First-principles data

crystal  space group  theory  remark  result
cubic Ga1 Ge3 Pt2  Pn-3m  DFT-r2SCAN  -  magnetic moment 0.00 μB/formula unit
monoclinic Bi1 Ga1 O4  P2/c  DFT-r2SCAN  -  magnetic moment 0.00 μB per formula unit
monoclinic Co1 Ni3 Sn3  Cm  DFT (LDA)  another spin order may be lower  magnetic moment 1.09 μB per formula unit
monoclinic Gd3 Mg2 Na3 S8  C2/m  DFT-PBE  -  total magnetization 0.00 μB per formula unit
WCrIr6  P4/mmm  DFT-r2SCAN  -  magnetic moment 2.16 μB per formula unit
monoclinic Pb2 Te3  C2/c  r²SCAN+rVV10  -  total magnetic moment 0.00 μB per formula unit
Y3NiZn3  Imm2  DFT-r2SCAN  -  magnetic moment 0.47 μB/formula unit
orthorhombic B2 Ti1 V2  Pmc21  DFT-r2SCAN  -  total magnetic moment per formula unit 0.00 μB
tetragonal Be4 La1 Si4 Th1  P4/mmm  DFT-r2SCAN  -  total spin moment 0.00 μB per formula unit
tetragonal Ca1 Mn1 Te2  P-4m2  DFT-r2SCAN  -  total magnetization 0.00 μB per formula unit
rhombohedral Fe3 Mn4 Ni1 O8  R-3  PBE+U  -  total magnetic moment 0.00 μB/formula unit
FeInSn  Fddd  DFT-r2SCAN  -  magnetic moment 2.38 μB per formula unit